Computed values

LaIr2PdAl4 [R-3m] was studied in r2SCAN, where its interband ε2 at 0.5 eV equals 44, its interband ε2 at 0.75 eV equals 56, its interband ε2 at 1 eV equals 42, its interband ε2 at 1.25 eV equals 27, its interband ε2 at 1.5 eV equals 20 and its interband ε2 at 2 eV equals 15.
Within r2SCAN, Ga3Cu5 [Cmcm, #63] is found to have an interband ε2 at 3 eV of 11 and an interband ε2 at 5 eV of 7.6.
Within r2SCAN, Nb2Rh4Zn3 [C2/m] is found to have an interband ε2 at 0.5 eV of 43, an interband ε2 at 0.75 eV of 39, an interband ε2 at 1 eV of 33, an interband ε2 at 1.25 eV of 33, an interband ε2 at 1.5 eV of 31 and an interband ε2 at 2 eV of 28.
Nb2Te2S [P21/m, #11] was studied in r2SCAN, where its interband ε2 at 3 eV equals 14 and its interband ε2 at 5 eV equals 11.